Calculated properties

Compound, Space group, Method, Result
La3FeSn, "Pm-3m, #221", DFT-r2SCAN, 5d-projected local density of states at the Fermi level per eV per lanthanum atom 0.41; 4f-projected local density of states at the Fermi level per eV per lanthanum atom 0.066; 3d-projected local density of states at the Fermi level per eV per iron atom 0.44; 5s-projected local density of states at the Fermi level per eV per tin atom 0.004; 5p-projected local density of states at the Fermi level per eV per tin atom 0.14
YPtGa2Al4, "P4/mmm, #123", DFT-r2SCAN, 4d-projected local density of states at the Fermi level per eV per yttrium atom 0.27; 5d-projected local density of states at the Fermi level per eV per platinum atom 0.041; 4s-projected local density of states at the Fermi level per eV per gallium atom 0.018; 4p-projected local density of states at the Fermi level per eV per gallium atom 0.16; 3p-projected local density of states at the Fermi level per eV per aluminum atom 0.15